Calculated properties

Formula; Space group; Case; Method; Remark; Result
SrCaPt; F-43m; neutral Ca-on-Sr antisite, 48-atom cell; r²SCAN+rVV10; -; computed gap between filled and empty levels 0.000 eV
Ca2Al2Se5; P-3m1; Ge substituting for Al, 1 of 8 replaced; HSE06+D3(BJ); -; computed gap between filled and empty levels 0.000 eV
Mg3BN3; P4/mmm; neutral B vacancy, 56 atoms/cell; HSE; -; "computed gap between filled and empty levels 0.000 eV; net spin moment of the cell 3 μB; largest spin moment on one atom 0.341 μB"
Zn2SnSiN4; I-4; neutral Sn-on-Zn antisite (site 1 of 2), 40-atom cell; CAM-B3LYP; -; computed gap between filled and empty levels 2.986 eV
AgHg2InSe4; I-42m; neutral Se interstitial, 32-atom cell; GGA-PBEsol; -; computed gap between filled and empty levels 0.058 eV
OsCl4; Cmmm; Sb substituting for Os, 1 of 6 replaced; rVV10; -; computed gap between filled and empty levels 0.000 eV
Si8C7Ge; F-43m; B substituting for C (site 2 of 2), 1 of 28 replaced; HSE; -; computed gap between filled and empty levels 0.000 eV
H4MnPO5F; P-1; neutral H vacancy (site 3 of 4), 24-atom cell; HSE; -; "computed gap between filled and empty levels 2.208 eV; net spin moment of the cell 9 μB; largest spin moment on one atom 4.627 μB"
zinc-blende GaAs; F-43m; Ta substituting for Ga, 1 in 16; HISS; -; "computed gap between filled and empty levels 1.318 eV; net spin moment of the cell 2 μB; largest spin moment on one atom 0.994 μB"
In5Ga2As3Sb4; Cm; Ge substituting for Ga (next to 1 As and 3 Sb), 1 of 6 replaced; HSE; -; computed gap between filled and empty levels 0.000 eV
Mo2SSe2Te; P3m1; neutral Mo vacancy (next to 3 S and 3 Se), 24 atoms/cell; B3LYP; doubtful: the moment doesn't fit the electron count, so bands are partly filled on this k-mesh; "computed gap between filled and empty levels 0.000 eV; net spin moment of the cell 1.5 μB; largest spin moment on one atom 0.341 μB"
ordered Zr0.2Ti0.8S2; P-3m1; As substituting for S (site 3 of 5), 1 of 30 replaced; HSE06+D3(BJ); -; computed gap between filled and empty levels 0.000 eV